formula  space group  method  calculated E$_g$,dir − E$_g$ (GLLB-SC) [eV]
Ba$_3$Si$_4$P$_6$  No. 11  GLLB-SC  0.00